Simulation summary

We ran r2SCAN on Nb$_{2}$CuAl$_{3}$ (P4$_{3}$32) and found that its E$_{form}$ is -0.50 eV atom⁻¹. When CuAu-ordered copper indium ditelluride (P$\bar{4}$m2) is calculated with r²SCAN+rVV10, the mean force-constant self-term for Cu is 64 N/m, the mean force-constant self-term for In is 114 N/m and the mean force-constant self-term for Te is 122 N/m. We ran r²SCAN + spin-orbit coupling on Cu$_{2}$ZnSiSeS$_{3}$ (Cm) and found that its intrinsic Seebeck coefficient at 900 K is -550 uV/K. We ran HSE06 + spin-orbit coupling on conduction-band electrons in Y$_{6}$TeO$_{12}$ (R$\bar{3}$) and found that its 600 K Seebeck coefficient when doped to 1e+18 carriers per cubic centimeter is -560 uV/K, its 600 K Seebeck coefficient when doped to 1e+19 carriers per cubic centimeter is -363 uV/K, its 600 K Seebeck coefficient when doped to 1e+20 carriers per cubic centimeter is -179 uV/K and its 600 K Seebeck coefficient when doped to 1e+21 carriers per cubic centimeter is -55 uV/K. When BaPt$_{2}$P$_{3}$ (P2$_{1}$/c) (temperature: 600 K) is calculated with r2SCAN, the lattice thermal conductivity (κ$_{l}$) along [100] is 1.5 W/mK, the lattice thermal conductivity κ$_{l}$ in the b direction is 1.4 W/mK and the phonon thermal conductivity parallel to c is 1.1 W/mK. When C$_{8}$H$_{5}$FeNO$_{2}$S (P2$_{1}$/m) is calculated with r²SCAN+rVV10, the VB1–VB2 splitting is 0.00 eV. We ran r2SCAN on ScTi$_{9}$N$_{9}$ (P$\bar{1}$) and found that its elastic modulus c$_{45}$ is -2.7 GPa, its elastic modulus c$_{46}$ is -10.4 GPa and its elastic modulus c$_{56}$ is -3.7 GPa. When a neutral I vacancy in HfTeHI (R3m) (28-atom cell) is calculated with r²SCAN+D3(BJ)-ATM (remark: doubtful: the moment doesn't fit the electron count, so bands are partly filled on this k-mesh), the total spin moment per cell is 0.852 μB and the max. atomic spin moment m$_{s}$ is 0.046 μB. We ran r2SCAN on CoRh5Ir6 (Immm) and found that its E$_{form}$ is 0.00 eV atom⁻¹. When LaRuPtSi$_{2}$ (P4/nmm) is calculated with HSE06, the volume is 17.7 Å³ per atom. When PtSnSe$_{4}$ (P2/m) is calculated with HSE06, the computed E$_{g}$ (direct) is 1.20 eV, the bandgap calculated with spin–orbit coupling (SOC) is 0.87 eV and the computed smallest direct gap including spin–orbit coupling (SOC) is 1.17 eV. We ran r²SCAN+U on CaTi$_{2}$O$_{4}$ (Pmmn) and found that its mean Bader basin volume V$_{Bader}$ of Ca is 12.7 Å3, its mean Bader basin volume V$_{Bader}$ of Ti is 8.1 Å3 and its mean Bader basin volume V$_{Bader}$ of O is 14.7 Å3. We ran r2SCAN on LaZnGa$_{3}$ (I4mm) and found that its La 5d orbital occupancy per atom is 2.2, its occupied La 5d band centre relative to E$_{F}$ is -2.67 eV, its La 4f orbital occupancy per atom is 0.2, its occupied La 4f band centre relative to E$_{F}$ is -1.55 eV, its Zn 3d orbital occupancy per atom is 9.9 and its occupied Zn 3d band centre relative to E$_{F}$ is -7.91 eV. We ran HSE06 on SrLaTiO4 (Aem2) and found that its size of the largest magnetic moment inside any titanium atomic sphere is 0.65 μB. We ran PBEsol on ScAuO2 (P63/mmc) (-0.5% biaxial strain in the (0001) plane) (remark: without LO-TO splitting) and found that its highest phonon wavenumber at q = 0 (without LO–TO splitting) is 694 cm-1. When RuGa$_{2}$ (Fddd) (at 1.5 gigapascals) is calculated with PET-OMat-S (machine-learned potential), the lowest zone-centre optic mode frequency (negative when imaginary) is 73.36 cm-1. When FrCu3S2 (P-3m1) is calculated with r2SCAN, the direction-averaged hole mass m$_{h}$ (harmonic mean) is 0.712 mₑ, the isotropic shear modulus μ (Hill approximation) is 8.27 GPa, the Hill Young's modulus E$_{H}$ is 22.15 GPa, the elastic stiffness constant C$_{11}$ is 40.47 GPa and the elastic stiffness constant C$_{12}$ is 18.00 GPa. When ZnPdF$_{4}$ (C2/c) is calculated with HSE06, the computed E$_{g}$ (direct) is 3.87 eV. When substitutional Si on the O site ($\mathrm{Si_{O}}$) in α-platinic oxide (P$\bar{3}$m1) is calculated with the study of a defect (r²SCAN+rVV10, along one configuration coordinate), the full width at half maximum of the defect emission at 300 K is 0.24 eV and the Huang-Rhys factor of the defect is 3.5. When hole carriers in alpha-Zr$_{2}$N$_{2}$S is calculated with r²SCAN + spin-orbit coupling (remark: The undoped crystal's own electrons and holes change the coefficient by 10 μV/K or more up to 10¹⁸ per cm³ at 900 K, and the second set's often at heavier doping and lower temperature too. Those values hang on the gap, and on giving electrons and holes the same relaxation time. r2SCAN usually makes a gap too narrow. HSE06 gives these bands a gap of 1.42 eV), the 600 K Seebeck coefficient when doped to 1e+18 carriers per cubic centimeter is 499 uV/K, the 600 K Seebeck coefficient when doped to 1e+19 carriers per cubic centimeter is 305 uV/K, the 600 K Seebeck coefficient when doped to 1e+20 carriers per cubic centimeter is 137 uV/K and the 600 K Seebeck coefficient when doped to 1e+21 carriers per cubic centimeter is 54 uV/K. We ran r2SCAN on tellurium(VI) oxide (Fd$\bar{3}$m) and found that its E$_{form}$ is -0.90 eV atom⁻¹. When TeO3 (R-3c) is measured, the formation enthalpy is -352 kJ/mol. We ran HSE06 on substitutional Sr on the Hf site complexed with substitutional Ba on the Hf site ($\mathrm{Sr_{Hf}}$–$\mathrm{Ba_{Hf}}$) in monoclinic hafnium(IV) oxide (remark: the host may rearrange around Ba_Hf–Sr_Hf(0); the host may rearrange around Ba_Hf(+1); a lower state of Ba_Hf(+1) may be missing; the host may rearrange around Sr_Hf(+2)) and found that its binding energy E$_{b}$ for Fermi level at the host's own trapped hole's level (positive if bound) is 0.41 eV. When HfNbSnB (P-3m1) is calculated with r2SCAN, the spectral reflectance R(λ) at 450 nm is 50 %, the spectral reflectance R(λ) at 550 nm is 47 %, the spectral reflectance R(λ) at 633 nm is 49 % and the spectral reflectance R(λ) at 650 nm is 49 %. We ran r2SCAN on Pd$_{5}$Ge (C2/m) and found that its lowest zone-centre optic mode frequency (negative when imaginary) is 68.44 cm-1.